Calculated properties

[r2SCAN] Ba2Pd6InGe in C2/m: plasma frequency = 2.97 eV, rms Fermi velocity = 4.54 ×10⁵ m/s, resistivity times mean free path = 27.7 ×10⁻¹⁶ Ω m², lowest plasma frequency = 2.56 eV, highest plasma frequency = 3.19 eV, resistivity times mean free path along best axis = 24.3 ×10⁻¹⁶ Ω m²
[r2SCAN] strontium manganese sulfide SrMn2S4 in Fdd2: energy above hull = 40 meV/atom, cohesive energy = 4.19 eV/atom, density = 3.51 g/cm³
[HSE06] Ac3PdO6 in P-1: calculated band gap = 1.4 eV
[r²SCAN+U+rVV10] MnTeF2 in R-3m: colour CIELAB (L*) = 67, colour CIELAB (a*) = 18, colour CIELAB (b*) = -16, colour CIELAB (C*) = 24
[LDA] Ba3Mn3Zn3Se8S in P1, intermediate pair (remark: not the ground state): net spin moment of the cell = 30 μB, largest spin moment on one atom = 4.567 μB
[r2SCAN] La2RhPdZn intermetallic in P21/m: field gradient Vzz (Zn) = -3.57 ×10²¹ V/m², field gradient's asymmetry (Zn) = 0.15, quadrupole coupling size (Zn) = 10.5 MHz, highest NQR line (Zn) = 3.14 MHz
[r²SCAN+rVV10] anti-Ruddlesden-Popper Ca4Sb2O in I4/mmm: rms displacement along one axis at 298 K (Ca) = 0.101 Å, rms displacement along one axis at 298 K (Sb) = 0.090 Å, rms displacement along one axis at 298 K (O) = 0.139 Å
[r²SCAN+rVV10] C8H8ClN3O5Ru in P-1: mean Bader charge (Ru) = 1.14 e, mean Bader charge (C) = 0.81 e, mean Bader charge (O) = -1.10 e, mean Bader charge (N) = -1.09 e, mean Bader charge (H) = 0.22 e, mean Bader charge (Cl) = -0.62 e
[r²SCAN+U] Mn2NbV3(PO4)6 in P1: energy above hull = 15 meV/atom, density = 3.40 g/cm³
[r²SCAN with HSE06 band edges] In2Si2O7 in C2/m, In vacancy: zero phonon line (electron capture at charge -2) = 1.61 eV, relaxation energy (electron capture at charge -2) = 1.25 eV, mean phonon energy (electron capture at charge -2) = 74 meV, lower bound on the Huang Rhys factor (electron capture at charge -2) = 16.9, classical barrier to nonradiative capture (electron capture at charge -2) = 0.03 eV
[r2SCAN] Zr5Ti in P-62m: plasma frequency = 2.63 eV, rms Fermi velocity = 3.25 ×10⁵ m/s, resistivity times mean free path = 24.9 ×10⁻¹⁶ Ω m², lowest plasma frequency = 2.41 eV, highest plasma frequency = 3.03 eV, resistivity times mean free path along best axis = 18.2 ×10⁻¹⁶ Ω m²
[r²SCAN with HSE06 band edges] Ba3Al(BO3)3 in R-3, boron antisite on the aluminum site, 3a (0, 0, 0), allowed μi giving the lowest defect ΔHf (remark: further charges may be stable): formation energy with Fermi level in mid gap = 2.69 eV
[r2SCAN] TaIr in P4/mmm, (112) surface: surface energy = 2.8 J/m²
[r2SCAN] TiV2Fe3 intermetallic in P4/mmm: magnetisation = 0.31 T, spin polarisation at Fermi level = 15 %
[r2SCAN] Ta4GeSiC2 in P-6m2: shear modulus = 116 GPa, Young's modulus = 298 GPa, Poisson ratio = 0.28, density = 12.6 g/cm³, hydrostatic bulk modulus = 229 GPa, universal anisotropy index = 1.2
[r2SCAN] MgPd5Au6 intermetallic in Cmmm: interband ε2 (3 eV) = 11, interband ε2 (5 eV) = 5.0